Calculated properties

W4Ag [Fmmm, orthorhombic]
functional: GGA-PBE
unit cell volume (Z = 4): 328.4 Å³
volume per atom: 16.42 Å³